Q: What does r2SCAN give for VNiRuAl in F4̄3m, No. 216?
A: The convex hull distance ΔE_hull is 65 meV/atom, the cohesive energy Ec is 5.34 eV atom⁻¹, the DOS(EF) is 0.21 per eV per atom, the bare linear specific-heat coefficient γb is 2.00 mJ/(mol K²) and the crystal density is 7.73 g/cm3.